DFT results

BaPd₂Si [Cmcm] | r2SCAN | mean Bader charge (Ba) 1.25 e | mean Bader charge (Pd) -0.75 e | mean Bader charge (Si) 0.25 e